{"formula": "La2Sc3In4", "sg": "P21/c", "xc": "DFT (r2SCAN)", "plasma frequency [eV]": 1.34, "root-mean-square Fermi velocity [×10⁵ m/s]": 1.86, "ρλ [×10⁻¹⁶ Ω m²]": 55.1, "plasma frequency along the direction where it is lowest [eV]": 1.01, "maximum Drude plasma frequency [eV]": 1.61, "ρλ product along the best axis [×10⁻¹⁶ Ω m²]": 42.3}
{"formula": "monoclinic CuNi6Zr2", "sg": "C2/m", "xc": "DFT (r2SCAN)", "plasma frequency [eV]": 3.14, "root-mean-square Fermi velocity [×10⁵ m/s]": 2.64, "ρλ [×10⁻¹⁶ Ω m²]": 14.3, "plasma frequency along the direction where it is lowest [eV]": 2.87, "maximum Drude plasma frequency [eV]": 3.55, "ρλ product along the best axis [×10⁻¹⁶ Ω m²]": 11.5}
{"formula": "Ba2Ni", "sg": "C2/m", "xc": "r2SCAN+rVV10", "plasma frequency [eV]": 1.43, "root-mean-square Fermi velocity [×10⁵ m/s]": 2.07, "ρλ [×10⁻¹⁶ Ω m²]": 54.9, "plasma frequency along the direction where it is lowest [eV]": 1.15, "maximum Drude plasma frequency [eV]": 1.63, "ρλ product along the best axis [×10⁻¹⁶ Ω m²]": 41.6}
{"formula": "monoclinic Ga2Sr8O", "sg": "C2/m", "xc": "r2SCAN+rVV10", "plasma frequency [eV]": 1.31, "root-mean-square Fermi velocity [×10⁵ m/s]": 2.35, "ρλ [×10⁻¹⁶ Ω m²]": 76.5, "plasma frequency along the direction where it is lowest [eV]": 0.60, "maximum Drude plasma frequency [eV]": 1.66, "ρλ product along the best axis [×10⁻¹⁶ Ω m²]": 53.7}
{"formula": "cubic SnY4Sb3", "sg": "Pm-3m", "xc": "r2SCAN+rVV10", "plasma frequency [eV]": 3.17, "root-mean-square Fermi velocity [×10⁵ m/s]": 6.41, "ρλ [×10⁻¹⁶ Ω m²]": 31.9}
{"formula": "tetragonal Ni4Ta5As4", "sg": "I4/m", "xc": "DFT (r2SCAN)", "plasma frequency [eV]": 2.40, "root-mean-square Fermi velocity [×10⁵ m/s]": 2.85, "ρλ [×10⁻¹⁶ Ω m²]": 25.2, "plasma frequency along the direction where it is lowest [eV]": 2.32, "maximum Drude plasma frequency [eV]": 2.57, "ρλ product along the best axis [×10⁻¹⁶ Ω m²]": 22.2}
{"formula": "hexagonal Pd2MgYAs2", "sg": "P6_3/mmc", "xc": "DFT (r2SCAN)", "plasma frequency [eV]": 4.44, "root-mean-square Fermi velocity [×10⁵ m/s]": 7.85, "ρλ [×10⁻¹⁶ Ω m²]": 20.1, "plasma frequency along the direction where it is lowest [eV]": 3.34, "maximum Drude plasma frequency [eV]": 6.08, "ρλ product along the best axis [×10⁻¹⁶ Ω m²]": 11.1}